| Crystal | Symmetry | Case | Theory | Remark | Hole effective mass mh* harmonically averaged over directions [mₑ] |
|---|---|---|---|---|---|
| rhombohedral Ba2PdSe | R-3m | - | mTASK | doubtful | 0.588 |
| tetragonal AgGaCl4 | I-4 | - | BEEF-vdW | doubtful: it relaxed to a cell whose proportions differ from the given one's by over 8% | 3.172 |
| rhombohedral C4F6 | R-3m | pressurized to 6 GPa | rVV10 | doubtful | 4.496 |
| monoclinic Ga3Al3Sb2PAs3 | Cm | uniaxial ε_[100] = +3%, ε⊥ = 0 | SCAN | - | 0.159 |